DFT results

Calculations on PbMnZnF6 (P312, trigonal) (cell parameters taken from BaMnZnF6) with DFT (PBEsol) yield a maximum atom-resolved spin moment of 4.441 Bohr magnetons.
With DFT (PBEsol), we obtain for Na2MnSnSe4 (P-4) a maximum atom-resolved spin moment of 4.113 Bohr magnetons.
With DFT (PBEsol), we obtain for ZrCrSb (Pnma, orthorhombic) a maximum atom-resolved spin moment of 2.488 Bohr magnetons.
With DFT (PBEsol), we obtain for La2Fe4AsPN2 (Amm2) (spins ferromagnetic) (remark: doubtful) a maximum atom-resolved spin moment of 0.319 Bohr magnetons.
With BEEF-vdW, we obtain for an atomically thin sheet of CdMn2Br6 (P-31m, trigonal) (2 monolayers) a maximum atom-resolved spin moment of 4.454 Bohr magnetons.
Calculations on MnCd3Se4 (P-42m, tetragonal) (cell parameters taken from MnHg3Se4) with HSE06 hybrid DFT yield a maximum atom-resolved spin moment of 4.493 Bohr magnetons.
Calculations on GdVO4 (P2/c, monoclinic) (cell parameters taken from GdTaO4) with HSE12s yield a maximum atom-resolved spin moment of 6.970 Bohr magnetons.
With r2SCAN+rVV10, we obtain for CsLiMnTe2 (I-4m2, tetragonal) (remark: not the ground state) a maximum atom-resolved spin moment of 4.554 Bohr magnetons.
With r2SCAN meta-GGA, we obtain for NaTbO2 (R-3m, rhombohedral) a maximum atom-resolved spin moment of 5.810 Bohr magnetons.
With rSCAN, we obtain for CrGaB2O6 (R-3, rhombohedral) (+0.75% [0001] uniaxial strain) a maximum atom-resolved spin moment of 2.741 Bohr magnetons.
Calculations on V2MoSe4Te2 (P3m1, trigonal) with HSE06 hybrid DFT yield a maximum atom-resolved spin moment of 1.305 Bohr magnetons.
With HSE06 hybrid DFT, we obtain for MnTe (I-4m2, tetragonal) a maximum atom-resolved spin moment of 4.617 Bohr magnetons. Measurements on MnTe (NiAs type, P63/mmc) find an ordered moment of 5 μB (for Mn).
Calculations on GdWO4 (Cmmm, orthorhombic) with TASK yield a maximum atom-resolved spin moment of 6.744 Bohr magnetons.
With HSEsol, we obtain for Mn5S2Te3 (R3m) (remark: not the ground state) a maximum atom-resolved spin moment of 4.659 Bohr magnetons.
Calculations on Gd2ZnO4 (C2/m, monoclinic) with DFT (PBEsol) yield a maximum atom-resolved spin moment of 6.847 Bohr magnetons.
With r2SCAN meta-GGA, we obtain for GdCuO2 (P63/mmc, hexagonal) a maximum atom-resolved spin moment of 6.916 Bohr magnetons.